Computed values

Within DFT-r2SCAN, cerium manganese selenide (Ce2MnSe4) (Pc) is found to have a D_calc of 5.68 g/cm3 and a cohesive energy (E_coh) of 4.88 eV per atom.

manganese nickel phosphide (MnNiP2) (Pmc2_1) was studied in DFT-r2SCAN, where its D_calc equals 6.02 g/cm3, its energy relative to competing phases equals 53 meV/atom, its cohesive energy (E_coh) equals 4.15 eV per atom and its density of states at the Fermi level equals 0.35 per eV per atom.

cobalt nickel germanide (CoNi2Ge2) (C2/m) was studied in DFT-r2SCAN, where its D_calc equals 8.35 g/cm3, its energy relative to competing phases equals 22 meV/atom, its cohesive energy (E_coh) equals 4.55 eV per atom and its density of states at the Fermi level equals 0.40 per eV per atom.

Ni (P6_3/mmc) was studied in DFT-r2SCAN, where its D_calc equals 9.24 g/cm3. When Ni (Fm-3m) is measured, the density is 8.902 g/cm³ (99.95% pure).

Within r²SCAN+rVV10, glassy S75Ge25 (remark: a learned potential made the glass) is found to have a material density of 2.47 g/cm3.

Within r²SCAN+U, Li2NiW2O8 (P-1) is found to have a D_calc of 7.04 g/cm3 and an energy relative to competing phases of -9 meV/atom.

NiCr2Se4 (C2/m) was studied in r²SCAN+rVV10, where its D_calc equals 6.15 g/cm3 and its cohesive energy (E_coh) equals 4.01 eV per atom.

amorphous As10In6Te76Se8 was studied in r²SCAN+rVV10 (remark: a learned potential made the glass), where its material density equals 5.64 g/cm3.

Within r²SCAN+rVV10, ZrSnSiO6 (P-31c) is found to have a D_calc of 5.85 g/cm3, an energy relative to competing phases of 245 meV/atom and a cohesive energy (E_coh) of 6.21 eV per atom.

Within a learned potential, glassy Ga13Si16S71 (at.%) is found to have a mass density ρm of 2.138 g/cm3, an atomic density of 35.451 atoms/nm³ and a mean coordination number of 2.633.

Within DFT-r2SCAN, Sc3TaRu4 (Im-3m) is found to have a D_calc of 9.35 g/cm3, an energy relative to competing phases of 9 meV/atom, a cohesive energy (E_coh) of 6.30 eV per atom and a density of states at the Fermi level of 0.38 per eV per atom.

Within a learned potential, glassy Si0.75Ta0.16Ti0.09O1.06N0.68 is found to have a mass density ρm of 3.653 g/cm3, an atomic density of 74.644 atoms/nm³ and a cation coordination number (average) of 4.233.

CaLaFeMoO6 (Pc) was studied in r²SCAN+U, where its D_calc equals 5.82 g/cm3 and its energy relative to competing phases equals 17 meV/atom.

Pd2PtAuZn (Cmcm) was studied in DFT-r2SCAN, where its D_calc equals 14.78 g/cm3, its avg. NN distance rNN equals 2.679 Å, its unit-cell parameter a equals 4.055 Å, its b equals 18.34 Å, its c-axis lattice parameter equals 4.052 Å and its mean Pt-site bond distance (CN = 12) equals 2.846 Å.

Within DFT-r2SCAN, melt-quenched amorphous Ca55Ta31W14 (at.%) (remark: a learned potential made the glass) is found to have a material density of 5.530 g/cm3, a mean coordination number of 12.12, an average bond distance of 3.470 Å and an energy of formation of 0.356 eV per atom.

Within DFT-r2SCAN, VMo2Cr (R-3m) is found to have a D_calc of 8.54 g/cm3, an energy relative to competing phases of 103 meV/atom, a cohesive energy (E_coh) of 4.85 eV per atom and a density of states at the Fermi level of 0.37 per eV per atom.